Calculated properties

Within r²SCAN, Hf5 O2 (#15) is found to have an energy above hull of 24 meV/atom, a cohesive energy of 7.00 eV/atom, a states at Fermi level of 0.26 per eV per atom, an unenhanced Sommerfeld coefficient of 4.27 mJ/(mol K²), a density of 13.42 g/cm³ and a formation energy with spin-orbit coupling of -1.639 eV/atom.